Calculated properties

## Bi5Os2O12 [C2/m, No. 12], 189Os Mössbauer spectrum
r²SCAN results
osmium isomer shift δ_IS (rel. to Ir-189 source): 0.46 mm/s

## osmium(IV) chloride (OsCl4) [Cmmm, No. 65], 189Os Mössbauer spectrum
r²SCAN+rVV10 results
osmium isomer shift δ_IS (rel. to Ir-189 source): 0.84 mm/s

## ZrOsP [Pnma, No. 62], 189Os Mössbauer spectrum
r²SCAN results
osmium isomer shift δ_IS (rel. to Ir-189 source): 0.57 mm/s